Calculated properties

Compound; Symmetry; Theory; Result
monoclinic ordered Cd0.5Zn0.5Te0.5Se0.5; Cc; r2SCAN+rVV10; "rms vibrational amplitude of Te in the a direction at 298 K 0.113 Å; root mean square displacement (RMSD) of Te along the crystallographic b axis at 298 K 0.116 Å; root-mean-square displacement of tellurium along the c axis at 298 K 0.119 Å; rms vibrational amplitude of Se in the a direction at 298 K 0.113 Å; root mean square displacement (RMSD) of Se along the crystallographic b axis at 298 K 0.116 Å; root-mean-square displacement of selenium along the c axis at 298 K 0.109 Å"
inverse spinel CuFe2O4; Imma; r2SCAN+U; "rms vibrational amplitude of Cu in the a direction at 298 K 0.066 Å; root mean square displacement (RMSD) of Cu along the crystallographic b axis at 298 K 0.067 Å; root-mean-square displacement of copper along the c axis at 298 K 0.086 Å; rms vibrational amplitude of Fe in the a direction at 298 K 0.067 Å; root mean square displacement (RMSD) of Fe along the crystallographic b axis at 298 K 0.064 Å; root-mean-square displacement of iron along the c axis at 298 K 0.072 Å"
tetragonal FNa5O16Si4Y4; I-4; r2SCAN; "root-mean-square displacement of oxygen along the c axis at 298 K 0.091 Å; rms thermal displacement of O atoms normal to the c axis at 298 K 0.089 Å; root-mean-square displacement of fluorine along the c axis at 298 K 0.119 Å; rms thermal displacement of F atoms normal to the c axis at 298 K 0.093 Å"
RaPbSi2O6; Cmcm; r2SCAN; "rms vibrational amplitude of Ra in the a direction at 298 K 0.093 Å; root mean square displacement (RMSD) of Ra along the crystallographic b axis at 298 K 0.091 Å; root-mean-square displacement of radium along the c axis at 298 K 0.085 Å; rms vibrational amplitude of Pb in the a direction at 298 K 0.088 Å; root mean square displacement (RMSD) of Pb along the crystallographic b axis at 298 K 0.088 Å; root-mean-square displacement of lead along the c axis at 298 K 0.094 Å"
orthorhombic B4Mn2Ta; Immm; r2SCAN; "rms vibrational amplitude of B in the a direction at 298 K 0.056 Å; root mean square displacement (RMSD) of B along the crystallographic b axis at 298 K 0.062 Å; root-mean-square displacement of boron along the c axis at 298 K 0.059 Å"
tetragonal Ba5O21Y8Zn4; I4/m; r2SCAN; "root-mean-square displacement of barium along the c axis at 298 K 0.082 Å; rms thermal displacement of Ba atoms normal to the c axis at 298 K 0.085 Å; root-mean-square displacement of yttrium along the c axis at 298 K 0.064 Å; rms thermal displacement of Y atoms normal to the c axis at 298 K 0.064 Å; root-mean-square displacement of zinc along the c axis at 298 K 0.075 Å; rms thermal displacement of Zn atoms normal to the c axis at 298 K 0.073 Å"
tetragonal Ta8W; I4/mmm; r2SCAN; "root-mean-square displacement of tantalum along the c axis at 298 K 0.062 Å; rms thermal displacement of Ta atoms normal to the c axis at 298 K 0.065 Å; root-mean-square displacement of tungsten along the c axis at 298 K 0.056 Å; rms thermal displacement of W atoms normal to the c axis at 298 K 0.061 Å"
orthorhombic CuGeTi; Pnma; r2SCAN; "rms vibrational amplitude of Ge in the a direction at 298 K 0.075 Å; root mean square displacement (RMSD) of Ge along the crystallographic b axis at 298 K 0.068 Å; root-mean-square displacement of germanium along the c axis at 298 K 0.078 Å"
monoclinic Ba2GeS2Te2; P21/m; r2SCAN+rVV10; "rms vibrational amplitude of Te in the a direction at 298 K 0.129 Å; root mean square displacement (RMSD) of Te along the crystallographic b axis at 298 K 0.145 Å; root-mean-square displacement of tellurium along the c axis at 298 K 0.112 Å; rms vibrational amplitude of S in the a direction at 298 K 0.121 Å; root mean square displacement (RMSD) of S along the crystallographic b axis at 298 K 0.104 Å; root-mean-square displacement of sulfur along the c axis at 298 K 0.121 Å"
hexagonal calcium hydroxide chloride (Ca(OH)Cl); P63mc; r2SCAN; "root-mean-square displacement of chlorine along the c axis at 298 K 0.112 Å; rms thermal displacement of Cl atoms normal to the c axis at 298 K 0.121 Å"
Ga2AlTe3; C2/m; r2SCAN+rVV10; "rms vibrational amplitude of Te in the a direction at 298 K 0.135 Å; root mean square displacement (RMSD) of Te along the crystallographic b axis at 298 K 0.111 Å; root-mean-square displacement of tellurium along the c axis at 298 K 0.126 Å"
rhombohedral In2MgN2; R-3m; r2SCAN; "root-mean-square displacement of magnesium along the c axis at 298 K 0.079 Å; rms thermal displacement of Mg atoms normal to the c axis at 298 K 0.092 Å; root-mean-square displacement of indium along the c axis at 298 K 0.068 Å; rms thermal displacement of In atoms normal to the c axis at 298 K 0.071 Å; root-mean-square displacement of nitrogen along the c axis at 298 K 0.078 Å; rms thermal displacement of N atoms normal to the c axis at 298 K 0.074 Å"